Simulation summary

Compound; Symmetry; Case; Theory; Work function [eV]; observed
B2 PdBe; Pm3̄m, cubic; (111) facet, Be-terminated, with Pd beneath; DFT-r2SCAN; 4.56; -
W-Al compound W₃Al; Pm3̄n, cubic; (111) facet; DFT-r2SCAN; 4.35; -
titanium molybdenum selenide (TiMoSe₄); Cm, monoclinic; freestanding sheet, 2 layers; rVV10; 5.74; -
Ti-W compound Ti₂W; P3̄m1, trigonal; (011̄1) facet; DFT-r2SCAN; 4.50; -
Ni3Bi2Te2; -; (001) film, about 12 Å thick (on the ordered crystal's own axes), with Sb for the outermost Bi; DFT-PBEsol; 4.59; -
Cu4Au3Zn; P4/mmm; (112) surface; DFT-r2SCAN; 4.92; -
MgAuAl; P4/nmm; (112) surface; DFT-r2SCAN; 4.00; -
Nb-Rh-Pd compound Nb₆RhPd; Pm3̄, cubic; (111) facet, terminated by 3 Nb, with Rh beneath; DFT-r2SCAN; 3.75; -
La-Au-Zn compound LaAu₂Zn₂; I4/mmm, tetragonal; (100) facet, 6.1 Å film; r²SCAN+SOC; 3.60; -
kotulskite (PdTe); P63/mmc; (10-10) surface, 10.8 Å film; DFT (LDA); 4.91; -
calcium nickel germanide (Ca₂Ni₂Ge); -; thin film exposing the (100) face, about 9 Å thick (on the ordered crystal's own axes); HSE03; 2.82; -
barium palladium phosphide (BaPdP); P6₃/mmc, hexagonal; (112̄0) facet, 8.3 Å film; r²SCAN+SOC; 3.09; -
AsTeSe4; C2/m; (100) surface, ending in 2 Se over AsTe; r²SCAN+rVV10; 5.55; -
iridium gallium germanide (IrGaGe₂); Cmcm, orthorhombic; (110) facet, 3.6 Å film; HSEsol; 4.44; -
NaCl-type SnTe; -; (110) facet, SnTe-terminated, with SnTe beneath; r²SCAN+rVV10; 4.30; SnTe (cubic, Fm-3m): work function 5.4 eV (298 K)
Ba-Sr-Cu compound BaSr₂Cu; R3̄m, rhombohedral; (112̄0) facet, 10.9 Å film; DFT-HSE06; 2.45; -
Sc4Ni2In5; P2/m; (100) surface, no spin; DFT-r2SCAN; 4.39; -
Nb-Mo compound Nb₇Mo; P4/mmm, tetragonal; (100) facet, terminated by 4 Nb, with Nb₃Mo beneath; DFT-r2SCAN; 3.57; -
NiPtSi2; P21/m; (100) surface, ending in half a plane of Si over 2 Pt; DFT-r2SCAN; 5.03; -
Hf3Sn; P63/mmc; (0001) surface; DFT-r2SCAN; 4.22; -
cobalt germanide (CoGe₂); Fm3̄m, cubic; (111) facet, no spin; DFT-r2SCAN; 4.89; -
Y-Pt-Al compound YPtAl; Pnma, orthorhombic; (001) facet, Y-terminated, with Pt beneath; DFT-r2SCAN; 3.20; -
yttrium silicide (Y₃Si₅); Fdd2, orthorhombic; (001) facet, terminated by 2 Si, with Si beneath; DFT-r2SCAN; 4.52; -
Ba-Sn compound BaSn; Cmcm, orthorhombic; (010) facet, Ba-terminated, with Sn beneath; DFT-r2SCAN; 1.75; -